{"formula": "L12 TiPd3", "case": "Co(Ti), 1 in 8", "xc": "PET-OMat-S (machine-learned potential)", "ΔE_sub [eV]": 2.60}
{"formula": "beta-MgMoO4", "sg": "C2/m", "case": "Ta(Mo) (site 2 of 2), 1 in 4", "xc": "PBEsol", "ΔE_sub [eV]": 0.15}
{"formula": "rhombohedral BaTiO3", "case": "Rb(Ba), 1 in 9", "xc": "N12", "remark": "doubtful: it includes the strain energy of another functional's geometry", "ΔE_sub [eV]": 4.82}
{"formula": "Y2BiO2", "sg": "I4/mmm", "case": "Zr substituting for Y, 1 in 10", "xc": "HSE06", "remark": "doubtful: it includes the strain energy of another functional's geometry", "ΔE_sub [eV]": 1.09}
{"formula": "CuZnP2O7", "sg": "C2", "case": "As(O) (site 1 of 4), 1 in 28", "xc": "BEEF-vdW", "remark": "doubtful: it includes the strain energy of another functional's geometry", "ΔE_sub [eV]": 4.59}
{"formula": "4H-Ag", "case": "Bi(Ag) (site 1 of 2), 1 in 48", "xc": "PBEsol", "ΔE_sub [eV]": 0.40}
{"formula": "La6As3TeSe2", "sg": "P-1", "case": "Cl(Se), 1 in 6", "xc": "PBEsol", "ΔE_sub [eV]": 0.45}
{"formula": "MgHgSe2", "sg": "Pmn2_1", "case": "I(Se) (next to 1 Hg and 3 Mg), 1 in 16", "xc": "r2SCAN", "ΔE_sub [eV]": 0.87}